* Ba3Al4O9 (P-1), K on Ba's site, site 2i at 0.3 0.22 0.46: DD-RSH-CAM (remark: further charges may be stable) charge-state transition level (0/−) referenced to the VBM 2.73 eV, charge-state transition level (0/−) under the CBM 4.74 eV
* LaVO4 (P21/c), electrons: r2SCAN with spin–orbit coupling (remark: The electrons are so heavy that they may hop rather than move in bands, which the calculation assumes) thermopower at 900 K for a doping level of 1e+18 cm⁻³ -853 uV/K, thermopower at 900 K for a doping level of 1e+19 cm⁻³ -655 uV/K, thermopower at 900 K for a doping level of 1e+20 cm⁻³ -456 uV/K, thermopower at 900 K for a doping level of 1e+21 cm⁻³ -258 uV/K
* Sc$_2$HfZr$_3$Zn$_6$ (I4mm), biaxial ε$_∥$ = +1%, (001) plane: r2SCAN+SOC DOS within ~0.4 eV of E$_F$ 0.652 states/eV per atom
* NiAl (110) in contact with Al$_2$O$_3$ (01$\bar{1}$2) (corundum type): r2SCAN+rVV10 film–substrate separation 1.99 angstrom
* Hf3Ti3In2 (Immm): DFT (r2SCAN) highest spin moment in any atom-centred sphere 0.78 Bohr magnetons
* K2BiInS4 (P2/m): r2SCAN with spin–orbit coupling spin splitting ΔE$_{VB}$ 0.00 meV, valence-band spin-splitting coefficient α 0.00 eV Å, conduction-band spin splitting 0.00 meV, spin-splitting parameter α of the conduction band 0.00 eV Å
* RbCaSnCl$_5$ (C2/c), recoil-free γ-ray resonance absorption by tin-119: r2SCAN+rVV10 δ(Sn) relative to CaSnO$_3$ or SnO$_2$ 4.11 mm/s, Mössbauer quadrupole splitting of tin -0.52 mm/s, electric field gradient V$_{zz}$ at Sn 5.72 ×10²¹ V/m², EFG asymmetry parameter η at the Sn site 0.79
* V6FeAl (Pm-3): DFT (r2SCAN) optical absorption per unit volume of a small spherical particle in water between 400 and 700 nm 11 μm²/μm³, optical absorption per unit volume of a small spherical particle in water between 700 and 1350 nm 2.8 μm²/μm³
* CsCuIn$_2$Br$_8$ (R$\bar{3}$): r2SCAN+rVV10 d$_{NN}$(In–Br) 2.53 angstrom, d$_{NN}$(Cu–Br) 2.65 angstrom, d$_{NN}$(Cs–Br) 3.91 angstrom
* RaScAtO$_6$ (P312): hybrid DFT (HSE06) calculated electronic band gap 2.61 eV
* Hg0.3125Mg0.6875S/Ge on GaAs(110): HSE06 with spin–orbit coupling valence band offset ΔE$_v$ (positive if lower in Ge) -2.107 eV, calculated band gap E$_g$ of Hg$_{0.3125}$Mg$_{0.6875}$S 2.590 eV, calculated band gap E$_g$ of Ge 0.711 eV
* Ti$_3$Zn$_3$N (Fd$\bar{3}$m): TM DOS within ~0.4 eV of E$_F$ 0.700 states/eV per atom
* K in Ag at 550 K: DFT (r2SCAN) segregation free energy at grain boundaries (ΔF$_{seg}$) -0.802 eV, segregation energy at the most favorable site -0.980 eV, volume change per dissolved impurity atom 15.144 Å3
* YAgAs (P6$_3$/mmc): mBEEF (remark: doubtful: it relaxed to a cell whose proportions differ from the given one's by over 8%) DOS within ~0.2 eV of E$_F$ 0.631 states/eV per atom
* orthorhombic SrCuO$_2$(111) slab, outermost layer O, subsurface Cu, from the bulk band edges: hybrid DFT (HSE06) surface ionization potential (IP) 4.72 eV
* α-quartz GeO2 (P3121), F on O's site next to a vacancy of Ge: DFT (r2SCAN) (remark: F_O–v_Ge(-3) may not be converged; F_O–v_Ge can rearrange into a lower defect; v_Ge can rearrange into a lower defect) E$_{bind}$ (F$_{\mathrm{O}}^{-}$ + v$_{\mathrm{Ge}}^{2-}$ → (F$_{\mathrm{O}}$-v$_{\mathrm{Ge}}$)$^{3-}$, positive = bound) 3.83 eV
* I41/amd ZrSiO4(110) on P41212 TeO2(101): r2SCAN+rVV10 with HSE06 band edges valence band offset ΔE$_v$ (positive if lower in TeO$_2$) -1.35 eV, conduction band offset ΔE$_c$ (positive if lower in TeO$_2$) 1.01 eV
* TlIrCl$_6$ (R$\bar{3}$m): r2SCAN+rVV10 n(Tl 6s) per atom summed over filled states 1.2, mean energy of the filled thallium 6s states measured from the valence band edge -5.71 eV, n(Tl 6p) per atom summed over filled states 1.2, n(Ir 5d) per atom summed over filled states 7.3, mean energy of the filled iridium 5d states measured from the valence band edge -2.44 eV, n(Cl 3p) per atom summed over filled states 5.3
* PbPaUS$_6$ (P$\bar{3}$1c): r2SCAN+rVV10 shifted to the HSE06 gap n(E ⊥ c) at 589 nm 3.31, refractive index for 589 nm light polarised parallel to the c-axis 3.34
* TaNbFe$_2$B$_2$ (Amm2): DFT (r2SCAN) magnitude of the Nb spin magnetic moment with spin-orbit coupling 0.17 Bohr magnetons, spin contribution to the total magnetic moment with SOC 4.38 μB per formula unit
* MgS (F-43m), P on S's site: hybrid DFT (HSE06) charge-state transition level (3+/+) referenced to the VBM 0.88 eV, charge-state transition level (3+/+) under the CBM 3.65 eV, charge-state transition level (+/0) referenced to the VBM 1.34 eV, charge-state transition level (+/0) under the CBM 3.18 eV, charge-state transition level (0/−) referenced to the VBM 2.10 eV, charge-state transition level (0/−) under the CBM 2.42 eV
* SrSnSe2 (P21/c): hybrid DFT (HSE06) calculated direct gap E$_g$^dir 1.53 eV, bandgap calculated with spin–orbit coupling (SOC) 1.43 eV, calculated lowest direct bandgap including spin-orbit interaction 1.48 eV
* Bi$_2$IrTe$_5$ (P$\bar{1}$): DFT (r2SCAN) net magnetization 0.00 μB per atom
* h-BN (P63/mmc), Be on B's site next to Mg on B's site: hybrid DFT (HSE06) (remark: Be_B–Mg_B(0) has rearranged away from the named sites; Be_B–Mg_B(-1) has rearranged away from the named sites) charge-state transition level (0/−) referenced to the VBM 1.65 eV, charge-state transition level (0/−) under the CBM 3.90 eV